When TiTaNb4N6 (space group P3m1, No. 156) is calculated with r2SCAN, the volume of the conventional unit cell is 130.0 Å³ and the number of atoms in the cell is 12. We ran r2SCAN+D3(BJ) on LaFCl2 (space group Cmcm) and found that its volume of the conventional unit cell is 385.4 Å³, its number of formula units Z is 4 and its volume per atom is 24.09 Å³.